We ran r²SCAN+rVV10 on Pr4N2Te3 (Pnma) and found that its distance to the next valence band is 0.00 eV.